First-principles data

compound	symmetry	case	method	remark	result
La2MgMnO6	R-3	-	HSE06	-	strongest infrared line in HSE06 376 cm⁻¹; strength of the strongest infrared line in HSE06 2123 km/mol per formula unit; strength per volume of all the infrared lines in HSE06 81.39 km/mol per Å³; share of the strongest infrared line in the strength of all, in HSE06 23 %; highest vibration at Γ, without the longitudinal shift, in HSE06 735 cm⁻¹
alpha-Al2O3	R-3c	C on Al's site next to a vacancy of Al	HSE06	C_Al–v_Al(-3) may not be converged; C_Al–v_Al(-4) may not be converged	transition level above valence band (-3/-4) 6.53 eV; transition level below conduction band (-3/-4) 1.58 eV
BaSrCa2Li	P4/mmm	-	PBEsol	-	formation energy 0.14 eV per atom
Cs4HF3	Pm-3m	-	r2SCAN+rVV10	-	electron density of states mass 1.4 m_e; effective density of conduction states at 300 K 4.1e+19 per cm³; distance to the next conduction band 0.00 eV; hole mass 0.62 m_e; hole density of states mass 0.59 m_e; effective density of valence states at 300 K 1.2e+19 per cm³